Calculated properties

LaCuI (space group P-3m1, #164) by r2SCAN+rVV10 => unit cell volume 182.8 Å³, number of atoms in the cell 6
ThBi (space group Imma, #74) by r²SCAN => cell volume (Z = 8) 493.3 Å³, volume per atom 30.83 Å³
fcc Pt by PBE => unit cell volume 62.48 Å³, number of atoms in the cell 4
Cs3Mn3V4O16 (space group P-1, #2) by r2SCAN+U => cell volume V 436.5 Å³, number of atoms in the cell 26, volume per atom 16.79 Å³
Fe2NiNO (space group I4mm) by PBE => unit cell volume (Z = 2) 102.3 Å³
In4AsP3 (space group Amm2, #38) by r²SCAN => unit cell volume 422.4 Å³, number of formula units Z 2
HfTiN2 (space group P4/mmm) by LDA => volume of the conventional unit cell 40.99 Å³, number of formula units Z 1
ReMnGe2 (space group P21) by r²SCAN => unit cell volume 231.2 Å³, number of formula units Z 4
Au7Ni2 (space group P-31m) by EAM (force field) => cell volume 142.4 Å³, number of atoms in the cell 9, volume per atom 15.82 Å³
ScIrGa2 (space group Cmcm, #63) by LDA => cell volume V 257.2 Å³, number of formula units Z 4
Ca10Ge16B6O51 (space group Pba2, #32) by revPBE+D3 => unit-cell volume (166 atoms) 1914 Å³, volume per atom 11.53 Å³
NiGe2 (space group Fm-3m, #225) by LDA => unit cell volume (Z = 4) 176.9 Å³, volume per atom 14.74 Å³
RbSiF5 (space group R3m) by r2SCAN+rVV10 => volume of the unit cell (hexagonal axes, Z = 6) 745.1 Å³
Co3AgAl4 (space group P4/mmm) by PET-MAD-S 1.6 (machine-learned potential) => unit cell volume (8 atoms) 100.1 Å³
CsCd4P3 (space group P4/mmm, #123) by r2SCAN+rVV10 => unit cell volume (Z = 1) 205.2 Å³, volume per atom 25.65 Å³
ZrCo2NiGe4 (space group Pm, #6) by PBE => unit cell volume 122.4 Å³, number of atoms in the cell 8, volume per atom 15.30 Å³
Ba2BiPbS6 (space group C2/m) by r²SCAN => unit cell volume 559.1 Å³, number of formula units Z 2, volume per atom 27.95 Å³
CsBr2F (space group P-6m2, #187) by r²SCAN => cell volume 161.5 Å³, number of atoms in the cell 4
NiTi (space group P2_1/m, #11) by PBEsol (remark: doubtful: it relaxed to a cell whose proportions differ from the given one's by over 8%) => unit cell volume (4 atoms) 53.14 Å³
cubic HgF2 by MACE-MPA-0 (machine-learned potential) => cell volume V (Z = 4) 182.3 Å³
AgNbS2 (space group R-3m, #166) by r2SCAN+rVV10 => volume of the conventional unit cell (hexagonal axes, 24 atoms) 434.4 Å³, volume per atom 18.10 Å³
WTaCo8Al2 (space group P3m1) by EAM (force field) => volume of the unit cell (12 atoms) 158.0 Å³
SrCo3 (space group R-3m, #166) by HSE06 => unit-cell volume (hexagonal axes, Z = 3) 248.1 Å³
KCu3S2 (space group C2/m, #12) by PBEsol => cell volume V 412.1 Å³, number of formula units Z 4, volume per atom 17.17 Å³